Calculated properties

Q: What does r2SCAN give for LiNaSi3O7 (space group C2221, #20)?
A: The unit cell volume is 599.5 Å³ and the number of atoms in the cell is 48.

Task: estimate the MACE-MPA-0 (machine-learned potential) result for HgCd2Mg2S5 (space group Cm, #8).
Answer: unit cell volume (20 atoms) 502.9 Å³

Q: What does r2SCAN give for CaB6 (space group Pm-3m, #221)?
A: The unit cell volume is 70.94 Å³ and the number of formula units Z is 1.

Q: What does r²SCAN+rVV10 give for NaSr2LaSe4 (space group P2/m)?
A: The unit cell volume is 233.0 Å³ and the number of atoms in the cell is 8.

Task: estimate the r2SCAN result for Al2In2PAs3 (space group Cmmm, #65).
Answer: unit cell volume (16 atoms) 324.3 Å³

Task: estimate the r²SCAN+U result for Pu2Na3F8 (space group Cmmm, #65).
Answer: unit cell volume 364.0 Å³ and number of formula units Z 2

Task: estimate the LDA result for 3R-NbSe2 (space group R3m).
Answer: unit cell volume (hexagonal axes, Z = 3) 186.4 Å³ and volume per atom 20.71 Å³

Task: estimate the r²SCAN+rVV10 result for K2PtSeS (space group Imm2).
Answer: unit cell volume 250.0 Å³ and number of formula units Z 2

Q: What does PBE+D3(BJ) give for epsilon-GaTe (space group P-6m2)?
A: The unit cell volume is 239.2 Å³ and the number of formula units Z is 4.

Q: What does r2SCAN give for CaYPtGa (space group Amm2)?
A: The unit cell volume (8 atoms) is 189.0 Å³.

Task: estimate the r2SCAN result for Al2AgTi (space group P4/mmm, #123).
Answer: unit cell volume (Z = 1) 63.79 Å³

Q: What does r2SCAN give for Sc4W3S (space group Cmmm)?
A: The unit cell volume is 305.5 Å³ and the number of atoms in the cell is 16.

Task: estimate the PBEsol result for In2Cu (space group Fm-3m, #225).
Answer: unit cell volume (12 atoms) 245.2 Å³

Task: estimate the r²SCAN+U result for Mg4VO5 (space group I4/m).
Answer: unit cell volume 189.8 Å³, number of atoms in the cell 20 and volume per atom 9.490 Å³

Q: What does r²SCAN+D3(BJ) give for PbP (space group R-3m)?
A: The unit cell volume (hexagonal axes) is 342.8 Å³ and the number of formula units Z is 6.

Q: What does LDA give for Heusler SnFe2Ti (space group Fm-3m, #225)?
A: The unit cell volume is 205.7 Å³ and the number of atoms in the cell is 16.

Q: What does r2SCAN give for Zn4CsP3 (space group P4/mmm, #123)?
A: The unit cell volume (Z = 1) is 171.4 Å³.

Task: estimate the rVV10 result for HgHCl (space group P1).
Answer: unit cell volume 138.5 Å³ and number of atoms in the cell 6

Q: What does r²SCAN+rVV10 give for maricite-type VMgAgO4?
A: The unit cell volume (Z = 4) is 330.7 Å³ and the volume per atom is 11.81 Å³.

Q: What does MACE-MPA-0 (machine-learned potential) give for Sc2In (space group P63/mmc)?
A: The unit cell volume (6 atoms) is 140.0 Å³ and the volume per atom is 23.33 Å³.

Task: estimate the LDA result for N-phase NbNaO3.
Answer: unit cell volume (hexagonal axes, 30 atoms) 347.2 Å³

Task: estimate the PBE result for NbAl4HfC6 (space group C2/m, #12).
Answer: unit cell volume (24 atoms) 255.0 Å³

Task: estimate the r2SCAN result for PbK2SeTe (space group P21/m, #11).
Answer: unit cell volume 413.3 Å³, number of formula units Z 2 and volume per atom 41.33 Å³

Task: estimate the EAM (force field) result for Zr4Ag (space group I4/mmm).
Answer: unit cell volume 221.4 Å³ and number of formula units Z 2

Q: What does r2SCAN give for ScHfPt4Si2 (space group Amm2)?
A: The unit cell volume (16 atoms) is 254.1 Å³ and the volume per atom is 15.88 Å³.

Q: What does SevenNet-0+D3(BJ) (machine-learned potential) give for ordered Hg0.5Zn0.5S (space group Pna21, #33)?
A: The unit cell volume (16 atoms) is 361.0 Å³.

Task: estimate the r²SCAN+rVV10 result for Bi3OSe3 (space group P63/m, #176).
Answer: unit cell volume (14 atoms) 392.6 Å³

Q: What does PBE give for Al4P3N (space group P-43m, #215)?
A: The unit cell volume is 142.1 Å³ and the number of formula units Z is 1.

Task: estimate the Stillinger-Weber (force field) result for ZnCd2Se2Te (space group P3m1, #156).
Answer: unit cell volume (6 atoms) 167.7 Å³

Q: What does PBEsol give for SnTe (space group I4/mmm, #139)?
A: The unit cell volume (Z = 4) is 251.4 Å³ and the volume per atom is 31.42 Å³.

Q: What does r²SCAN+SOC give for SnHg2SiAs4 (space group I-42m, #121)?
A: The unit cell volume is 417.6 Å³ and the number of formula units Z is 2.

Q: What does HSE06+D3 give for LuNiSi3 (space group Cmmm)?
A: The unit cell volume (20 atoms) is 299.6 Å³ and the volume per atom is 14.98 Å³.